CdZn2O3 in Cc, holes; r2SCAN with spin–orbit coupling (remark: The undoped crystal's own electrons and holes change the coefficient by 10 μV/K or more up to 10¹⁸ per cm³ at 600 K and up to 10¹⁹ at 900 K, and the second set's often at heavier doping and lower temperature too. Those values, of which some even have their sign reversed, hang on the gap, and on giving electrons and holes the same relaxation time. r2SCAN usually makes a gap too narrow. HSE06 gives these bands a gap of 1.72 eV); highest power factor over relaxation time (300 K) 19 ×10¹⁰ W/(m K² s); highest power factor over relaxation time (600 K) 49 ×10¹⁰ W/(m K² s); highest power factor over relaxation time (900 K) 71 ×10¹⁰ W/(m K² s)
CaSe4Br6 in P-1; r2SCAN+rVV10; mean Bader charge (Ca) 1.56 e; mean Bader charge (Se) 0.32 e; mean Bader charge (Br) -0.48 e
Ru$_{9}$Al in P$\bar{6}$m2, no. 187, (11$\bar{2}$0) biaxial strain, ε = -0.5%; PET-OMat-S (machine-learned potential); energy relative to the unstrained cell 1.237 meV/atom; mean in-plane stress, positive in tension -2.891 GPa
anti-K2NiF4-type Ba$_{4}$As$_{2}$O, negative charge carriers (e⁻); r2SCAN with spin–orbit coupling (remark: The undoped crystal's own electrons and holes change the coefficient by 10 μV/K or more up to 10¹⁸ per cm³ at 900 K, and the second set's often at heavier doping and lower temperature too. Those values hang on the gap, and on giving electrons and holes the same relaxation time. r2SCAN usually makes a gap too narrow. HSE06 gives these bands a gap of 1.13 eV); Seebeck coefficient at 600 K (doping 1e+18 per cm³) -443 μV/K; Seebeck coefficient at 600 K (doping 1e+19 per cm³) -251 μV/K; Seebeck coefficient at 600 K (doping 1e+20 per cm³) -95 μV/K
BeMgCd$_{2}$Te$_{4}$ in P$\bar{4}$2m, no. 111; r2SCAN; lattice constant a 6.323 Å; lattice constant c 6.273 Å; density 5.089 g/cm³; mean distance to the nearest neighbour 2.617 Å; shortest distance from Te to its first shell of neighbours 2.498 Å; longest distance from Te to its first shell of neighbours 2.830 Å
Ag$_{2}$Se in Cmcm, no. 63; PBEsol; shear modulus (Hill average) 9.66 GPa; Young's modulus (Hill average) 26.08 GPa; Poisson's ratio (Hill average) 0.350; longitudinal speed of sound in a polycrystal 2.359 km/s; transverse speed of sound in a polycrystal 1.132 km/s
ZrTi$_{2}$GaC in P4/mmm, no. 123; r2SCAN; interband ε2 (3 eV) 18; interband ε2 (5 eV) 12
monoclinic Ag$_{2}$Te; r2SCAN; states at Fermi level with spin-orbit coupling 0.017 per eV per atom
Hf$_{2}$ZnC(001) in Cmcm, no. 63, 4.5 Å thick film; r2SCAN+SOC; density of states within about 0.2 eV of the Fermi level 0.600 states/eV per atom
rhombohedral Li$_{3}$In$_{2}$(PO$_{4}$)$_{3}$, p-type transport; HSE06 with spin–orbit coupling (remark: The holes are so heavy that they may hop rather than move in bands, which the calculation assumes); highest power factor over relaxation time (300 K) 5.8 ×10¹⁰ W/(m K² s); highest power factor over relaxation time (600 K) 6.2 ×10¹⁰ W/(m K² s); highest power factor over relaxation time (900 K) 6.6 ×10¹⁰ W/(m K² s)
Li4Sr3Sb4 in Immm, holes; r2SCAN with spin–orbit coupling (remark: The undoped crystal's own electrons and holes change the coefficient by 10 μV/K or more up to 10²⁰ per cm³ at 300 K, up to 10²¹ at 600 K and up to 10²¹ at 900 K, and the second set's often at heavier doping and lower temperature too. Those values, of which some even have their sign reversed, hang on the overlap, and on giving electrons and holes the same relaxation time. r2SCAN can close a real gap. HSE06 gives these bands no gap); highest power factor over relaxation time (300 K) 2.4 ×10¹⁰ W/(m K² s); highest power factor over relaxation time (600 K) 4.9 ×10¹⁰ W/(m K² s); highest power factor over relaxation time (900 K) 5.9 ×10¹⁰ W/(m K² s)
RbAg$_{2}$YCl$_{6}$ in R$\bar{3}$, no. 148, using the KAg$_{2}$YCl$_{6}$ cell parameters; PBEsol; lowest optical phonon at the zone centre (negative if imaginary) 31.86 cm⁻¹; mean electronic relative permittivity 3.064; long-wavelength refractive index (mean over directions) 1.750; birefringence (extraordinary less ordinary index) -0.194
VZr2CN2 in Imm2; PBEsol; lowest optical phonon at the zone centre (negative if imaginary) 166.6 cm⁻¹
PdNiIn2 in P4/mmm; PET-OMat-S (machine-learned potential); lowest optical phonon at the zone centre (negative if imaginary) 91.55 cm⁻¹
double perovskite Cs$_{2}$NaInF$_{6}$; HSE06; calculated band gap 7.82 eV
Sc$_{3}$PtGa$_{2}$Al$_{3}$ in P$\bar{6}$2m, no. 189; r2SCAN; reflectance (450 nm) 48 %; reflectance (550 nm) 55 %; reflectance (633 nm) 54 %; reflectance (650 nm) 53 %
monoclinic HfO$_{2}$, In$_\text{Hf}$-La$_\text{Hf}$ associate; HSE06 (remark: the host may rearrange around In_Hf–La_Hf(+1); a lower state of In_Hf–La_Hf(+1) may be missing; the host may rearrange around In_Hf–La_Hf(0)); transition level above valence band (+1/0) 0.24 eV; transition level below conduction band (+1/0) 5.44 eV
Ag$_{3}$Ni$_{2}$O$_{4}$ in P6$_{3}$/mmc, no. 194; r2SCAN; reflectance (450 nm) 38 %; reflectance (550 nm) 33 %; reflectance (633 nm) 34 %; reflectance (650 nm) 33 %
YZnSn$_{2}$ in P4/nmm, no. 129; r2SCAN; net magnetic moment 0.00 μB/atom
GeSi2 in Cmcm; r2SCAN; volume 17.2 Å³/atom
hexagonal MoTe$_{2}$(0001) on hexagonal BN(0001); r2SCAN+rVV10; work of separation 0.35 J/m²; shortest distance across 3.63 Å; interface dipole 0.26 eV
Na$_{2}$Mg(SO$_{4}$)$_{2}$·16H$_{2}$O in P$\bar{1}$, no. 2; r2SCAN+rVV10; bulk modulus 29 GPa
RbPHS3 in C2/m; r2SCAN; hole mass (at 4° from a) 0.88 m_e; hole mass (along b) 0.92 m_e; hole mass (at 4° from the normal to the ab plane) 10 m_e
BeCN2 in I-42d; r2SCAN; highest mode slope 6.0 cm-1/GPa; highest mode Gruneisen parameter 0.25; least Gruneisen parameter of modes from 50 cm-1 -0.8; bulk modulus 89 GPa